Simulation summary

Task: estimate the DFT (r2SCAN) result for MnFe2 (Immm).
Answer: energy above the convex hull 140 meV/atom, E_coh 4.05 eV per atom, electronic density of states at the Fermi level N(E_F) 0.67 per eV per atom, unrenormalized Sommerfeld coefficient γ_0 4.74 mJ/(mol K²) and crystallographic density D_x 7.39 g/cm3

Q: What does DFT (r2SCAN) give for Mg2Cu3SbO6 (R-3c)?
A: The C_V at 50 K is 42 J/(mol K), the C_V at 100 K is 95 J/(mol K), the C_V at 200 K is 179 J/(mol K), the C_V at 298 K is 227 J/(mol K), the C_V at 600 K is 277 J/(mol K) and the C_V at 1000 K is 290 J/(mol K).

Task: estimate the DFT (r2SCAN) result for half-Heusler SnAuMg.
Answer: energy above the convex hull 0.0 meV/atom, E_coh 3.27 eV per atom, electronic density of states at the Fermi level N(E_F) 0.33 per eV per atom, unrenormalized Sommerfeld coefficient γ_0 2.34 mJ/(mol K²), crystallographic density D_x 8.46 g/cm3 and SOC-corrected formation energy -0.496 eV per atom

Task: estimate the DFT (r2SCAN) result for Ga2NiCe (Cmmm).
Answer: energy above the convex hull 0.0 meV/atom, E_coh 4.22 eV per atom, electronic density of states at the Fermi level N(E_F) 0.79 per eV per atom, unrenormalized Sommerfeld coefficient γ_0 7.44 mJ/(mol K²) and crystallographic density D_x 7.41 g/cm3

Task: estimate the PBEsol+DMFT result for TiSe2 (P63/mmc).
Answer: Sommerfeld coefficient 1.485 mJ/(mol K²)

Task: estimate the DFT (r2SCAN) result for FeNi9Sb2 (P4/mmm).
Answer: energy above the convex hull 41 meV/atom, E_coh 4.39 eV per atom, electronic density of states at the Fermi level N(E_F) 0.79 per eV per atom, unrenormalized Sommerfeld coefficient γ_0 22.4 mJ/(mol K²), crystallographic density D_x 9.53 g/cm3 and SOC-corrected formation energy -0.087 eV per atom

Task: estimate the r²SCAN+rVV10 result for Y2Se2S (Immm).
Answer: S_vib at 50 K 18.5 J/(mol K), S_vib at 100 K 60.5 J/(mol K), S_vib at 200 K 129.0 J/(mol K), S_vib at 298 K 175.0 J/(mol K), S_vib at 600 K 260.0 J/(mol K) and S_vib at 1000 K 323.0 J/(mol K)

Task: estimate the r²SCAN, quasi-harmonic to first order, at constant pressure, with the electrons' part, if any result for Cu10Hf7 (Cmce).
Answer: r2SCAN-calculated heat capacity Cp at room temperature 420 J/(mol K)